Calculated properties

PBEsol+DMFT predicts that a (0001)-oriented film of AuPt2 (film thickness ~14 Å, {111}-oriented with respect to the parent cubic axes, Pd in place of the outermost Pt) has a coefficient of the T-linear term in the electronic heat capacity of 7.107 mJ/(mol K²).

Measurements on As3Nb5 (Pnma) find a density of 8.46 g/cm³ (Hf5As3 type, X-ray density, X-ray diffraction). r²SCAN gives As3Nb5 [Pnma] an energy above the convex hull of 4 meV/atom, an atomisation energy per atom of 5.77 eV/atom, a density of states at the Fermi level of 0.52 per eV per atom, an unrenormalised electronic heat capacity coefficient of 9.84 mJ/(mol K²) and a mass density of 8.38 g cm⁻³.